First-principles data

Hf2Ti3Ge4 (space group P21/c) by derived from r2SCAN and from the RPA on formation and cohesion (on r2SCAN's orbitals) -> formation energy difference (RPA − DFT) 0.056 eV atom⁻¹